Calculated properties

Pt1 V1 (Cmmm, orthorhombic) by DFT (r2SCAN) => energy of formation -0.6 eV/atom
Cd2 Sb2 Yb1 (P-3m1, trigonal) by r2SCAN+rVV10 => energy of formation -0.5 eV/atom
Cr2 O8 Rb3 Tl1 (P-3m1, trigonal) by DFT (r2SCAN) => energy of formation -2.0 eV/atom
ordered In₀.₇₅Al₀.₂₅N (I-42m, tetragonal) by r2SCAN+rVV10 => energy of formation -0.5 eV/atom
Cu2ZnIn2Se2S3 (Cm) by AM05 (remark: doubtful: it includes the strain energy of another functional's geometry) => energy of formation -0.5 eV/atom
TiV3O9 (C2/m) by r2SCAN+U => energy of formation -2.5 eV/atom
As1 F5 O1 Rb2 (I4mm, tetragonal) by DFT (r2SCAN) => energy of formation -2.5 eV/atom
Ba1 Cr3 Cs1 F12 (C2/c, monoclinic) by r2SCAN+U => energy of formation -3.3 eV/atom
Mg2Ga2S5 (P-3m1) by DFT (LDA) => energy of formation -1.2 eV/atom
C4 Ta2 V1 W1 (Amm2, orthorhombic) by hybrid DFT (HSE06) (remark: doubtful: it includes the strain energy of another functional's geometry) => energy of formation -0.2 eV/atom
Y2Ga2Se (R-3m) by SevenNet-0 (machine-learned potential) => energy of formation -1.1 eV/atom
C2 Hf3 N4 V3 (P3m1, trigonal) by r2SCAN+SOC (remark: doubtful: it includes the strain energy of another functional's geometry) => energy of formation -1.3 eV/atom
Cu2InAlSe2S2 (C2) by DFT (r2SCAN) => energy of formation -0.7 eV/atom
Ge5SSeTe3 (R3m) by DFT (PBEsol) (remark: doubtful: it relaxed to a cell whose proportions differ from the given one's by over 8%) => energy of formation 0.0 eV/atom
ordered IrIn₀.₅Ga₀.₅ (P4/mmm, tetragonal) by r2SCAN+SOC => energy of formation -0.3 eV/atom
ordered In₀.₅Ga₀.₅As₀.₅Sb₀.₅ (R3m, rhombohedral) by DFT (r2SCAN) => energy of formation -0.2 eV/atom
In2 Ir1 Mg4 Ni1 (P-6m2, hexagonal) by DFT (r2SCAN) => energy of formation -0.3 eV/atom
Mo1 N2 Ti1 (Pmmn, orthorhombic) by DFT (r2SCAN) => energy of formation -1.2 eV/atom
C2 I1 La1 O6 (C2/c, monoclinic) by r2SCAN+rVV10 => energy of formation -1.9 eV/atom
Hf1 N1 Zr2 (Cmc2₁, orthorhombic) by DFT (r2SCAN) => energy of formation -1.0 eV/atom
Co2 N1 Zr6 (P2₁/c, monoclinic) by DFT (r2SCAN) => energy of formation -0.6 eV/atom
MnVTe3 (P-31c) by DFT (r2SCAN) => energy of formation -0.5 eV/atom
Pb7 Se2 Te5 (C2/m, monoclinic) by rVV10 (remark: doubtful: it includes the strain energy of another functional's geometry) => energy of formation -0.4 eV/atom
O1 Si3 Y1 (P-3m1, trigonal) by r2SCAN+rVV10 => energy of formation -1.4 eV/atom
Al1 Pd3 (I4/mmm, tetragonal) by MS-PBEl => energy of formation -0.7 eV/atom
BaSb2 (P21/m) by r2SCAN+rVV10 => energy of formation -0.9 eV/atom
AgAlPo2 (I-42d) by HSE06+D3 => energy of formation -0.1 eV/atom
Al3 Hf2 (P4/m, tetragonal) by DFT (r2SCAN) => energy of formation -0.4 eV/atom
Mg6 S1 Se5 (C2/m, monoclinic) by r2SCAN+rVV10 => energy of formation -1.5 eV/atom
Cu1 Pd1 Sc2 (P4/mmm, tetragonal) by r2SCAN+rVV10 (remark: doubtful: it includes the strain energy of another functional's geometry) => energy of formation -0.6 eV/atom
Al1 Co2 Cu5 (R-3m, rhombohedral) by SOGGA (remark: doubtful: it includes the strain energy of another functional's geometry) => energy of formation 0.1 eV/atom
Ce1 Li1 Pb1 Se3 (P2₁/m, monoclinic) by r2SCAN+rVV10 => energy of formation -1.4 eV/atom